Computed values

According to r2SCAN, CaHfLu2O6 [Pmn21, #31] has a mean atomic volume of 12.0 Å3/atom.
At the PBE level, BrEu2O2 [I4/mmm, #139] shows a mean atomic volume of 21.8 Å3/atom.
According to revPBE, AsB2N [P-4m2, #115] has a mean atomic volume of 9.7 Å3/atom.
According to PBE, La2MnO6V [P21/c, #14] has a mean atomic volume of 12.5 Å3/atom.